Computed values

Co₂(AsO₄)Cl (P2₁/m, #11) was studied in r2SCAN+U, where its largest on-site spin moment (sphere-integrated) equals 2.59 μ_B and its stabilization energy of the best altermagnetic state over the best competing magnetic state equals -12 meV per magnetic atom. Within r2SCAN+U, CaMg6NiO8 (P4/mmm) is found to have a largest on-site spin moment (sphere-integrated) of 1.64 μ_B. Within r2SCAN meta-GGA, Co3Ge2 (P-6m2) is found to have a largest on-site spin moment (sphere-integrated) of 1.58 μ_B. CoV₃S₆ (P6₃22, #182) was studied in r2SCAN meta-GGA, where its largest on-site spin moment (sphere-integrated) equals 2.01 μ_B and its stabilization energy of the best altermagnetic state over the best competing magnetic state equals -47 meV per magnetic atom. Na₂PbPuTe₄ (P2/m, #10) was studied in r2SCAN+rVV10, where its largest on-site spin moment (sphere-integrated) equals 4.64 μ_B. Within r2SCAN meta-GGA, BaLaIn (P4/nmm, #129) is found to have a largest on-site spin moment (sphere-integrated) of 0.28 μ_B. Within r2SCAN+U, Li₂NiCl₄ (Cmmm, #65) is found to have a largest on-site spin moment (sphere-integrated) of 1.68 μ_B. HfFeB₄ (Cmmm, #65) was studied in r2SCAN meta-GGA, where its largest on-site spin moment (sphere-integrated) equals 1.07 μ_B. Within r2SCAN meta-GGA, Mn₂Au₈Zn (C2/m, #12) is found to have a largest on-site spin moment (sphere-integrated) of 4.25 μ_B. Within r2SCAN+U, FeAlO4 (I41md) is found to have a largest on-site spin moment (sphere-integrated) of 2.73 μ_B and a stabilization energy of the best altermagnetic state over the best competing magnetic state of -6.4 meV per magnetic atom. C₁₄H₂₈N₄O₁₈S₂V₂ (P-1, #2) was studied in r2SCAN+rVV10, where its largest on-site spin moment (sphere-integrated) equals 0.69 μ_B. Within r2SCAN+U, Ba₂NiTe₄O₁₀Cl₂ (P-1, #2) is found to have a largest on-site spin moment (sphere-integrated) of 1.68 μ_B. Y3Sc7 (C2/m) was studied in r2SCAN meta-GGA, where its largest on-site spin moment (sphere-integrated) equals 0.71 μ_B. Within r2SCAN meta-GGA, NiMnTe₆ (R-3, #148) is found to have a largest on-site spin moment (sphere-integrated) of 3.69 μ_B. Within r2SCAN meta-GGA, V2NiP3 (C2/m) is found to have a largest on-site spin moment (sphere-integrated) of 0.87 μ_B. Within r2SCAN meta-GGA, Hf4FeNi (I422) is found to have a largest on-site spin moment (sphere-integrated) of 1.30 μ_B. Within r2SCAN meta-GGA, YSc₇ (Fm-3m, #225) is found to have a largest on-site spin moment (sphere-integrated) of 0.58 μ_B. Within r2SCAN+U, Ba₃Fe₂RuO₉ (P6₃mc, #186) is found to have a largest on-site spin moment (sphere-integrated) of 3.85 μ_B, a splitting between spin-up and spin-down bands averaged over the top 1 eV of filled states of 0.007 eV, a splitting between spin-up and spin-down bands averaged over the bottom 1 eV of empty states of 0.00 eV, a maximum current spin polarization of 0.0 % and a stabilization energy of the best altermagnetic state over the best competing magnetic state of 0.6 meV per magnetic atom. BaAuNpTe₃ (Cmcm, #63) was studied in r2SCAN+rVV10, where its largest on-site spin moment (sphere-integrated) equals 3.84 μ_B, its splitting between spin-up and spin-down bands averaged over the top 1 eV of filled states equals 0.092 eV and its splitting between spin-up and spin-down bands averaged over the bottom 1 eV of empty states equals 0.065 eV. Within r2SCAN+U, CuPtO2 (Pmna) is found to have a largest on-site spin moment (sphere-integrated) of 0.64 μ_B and a stabilization energy of the best altermagnetic state over the best competing magnetic state of -5.3 meV per magnetic atom. Within r2SCAN meta-GGA, Ta₂FeSi₂ (C2/m, #12) is found to have a largest on-site spin moment (sphere-integrated) of 0.77 μ_B. Within r2SCAN+U, LaUCl₆ (P-6, #174) is found to have a largest on-site spin moment (sphere-integrated) of 2.78 μ_B. RuOF (P42/m) was studied in r2SCAN meta-GGA, where its largest on-site spin moment (sphere-integrated) equals 0.35 μ_B and its stabilization energy of the best altermagnetic state over the best competing magnetic state equals -3.9 meV per magnetic atom. Within r2SCAN meta-GGA, U₂Ni₁₂P₇ (P-6, #174) is found to have a largest on-site spin moment (sphere-integrated) of 2.08 μ_B.